First-principles data

NiCu (space group Pmma) was studied in EAM (force field), where its mean atomic volume equals 12 Å^3/atom.
W2CsO2F9 (space group P2/c) was studied in DFT-r2SCAN, where its cesium electric field gradient (V_zz) equals -2.93 ×10²¹ V/m², its η of the EFG at Cs equals 0.02, its Cs NQCC (absolute value) equals 0.243 MHz, its maximum cesium nuclear quadrupole resonance (NQR) frequency equals 0.052 MHz, its tungsten electric field gradient (V_zz) equals 1.69 ×10²¹ V/m² and its η of the EFG at W equals 0.74.
Zn6RhNiSr2 (space group Fm-3m) was studied in DFT-r2SCAN, where its mean atomic volume equals 21 Å^3/atom.
The (10-10) surface plane of Mo3KTe3 (space group P6_3/m) (slab: large) was studied in RPBE (remark: relaxed again to a volume 10% larger than its try's), where its E_ad of F using RPBE equals -0.90 eV, its DFT-RPBE NH2 adsorption energy equals 0.88 eV and its RPBE ΔΔE_ads (F − NH2) equals -1.78 eV.